{"compound": "YbSnWO₆", "space_group": "P4mm", "method": "GGA-PBEsol", "cell volume V (9 atoms) [Å³]": 120.6}
{"compound": "BaScAu", "space_group": "P4/nmm", "method": "r²SCAN", "cell volume V [Å³]": 180.9, "number of formula units Z": 2, "volume per atom [Å³]": 30.15}
{"compound": "2H-tantalum disulfide", "method": "rVV10", "cell volume V (Z = 2) [Å³]": 119.0}
{"compound": "La₂Co₄Sb₃As", "space_group": "Amm2", "method": "r²SCAN", "cell volume V [Å³]": 393.3, "number of formula units Z": 2, "volume per atom [Å³]": 19.66}
{"compound": "MnZn₄", "space_group": "Im-3m", "method": "GGA-PBEsol", "remark": "not the ground state", "cell volume V (10 atoms) [Å³]": 178.5, "volume per atom [Å³]": 17.85}
{"compound": "LaAuAl₃", "space_group": "I4mm", "method": "r²SCAN", "cell volume V [Å³]": 208.8, "number of atoms in the cell": 10, "volume per atom [Å³]": 20.88}
{"compound": "C₆H₁₂S₂", "space_group": "P-1", "method": "rVV10", "cell volume V (Z = 2) [Å³]": 392.8}
{"compound": "Co₄Pt₃Ni", "space_group": "Immm", "method": "EAM (force field)", "cell volume V [Å³]": 196.9, "number of formula units Z": 2}